Tl3AtBr2 [Immm, No. 71] | r2SCAN+rVV10 | average Bader charge of Tl: 0.62 e | average Bader charge of At: -0.50 e | average Bader charge of Br: -0.68 e
Pu2BaF8 [P-1, No. 2] | r²SCAN | formation enthalpy: -4.16 eV/atom